| crystal | symmetry | functional | result |
|---|---|---|---|
| Ga2In3P3As2 | Imm2, #44 | DFT (PBEsol) | unit cell volume 483.9 Å³; number of atoms in the cell 20; volume per atom 24.19 Å³ |
| PtMnCs2I6 | P-3m1, #164 | DFT (PBE) | unit cell volume 414.7 Å³; number of formula units Z 1; volume per atom 41.47 Å³ |
| GaZr2Y | P4/mmm, #123 | r2SCAN+rVV10 | unit cell volume (Z = 1) 87.40 Å³ |
| N7O16Sb8PF48 | Immm, #71 | optB86b-vdW | unit cell volume 2211 Å³; number of atoms in the cell 160 |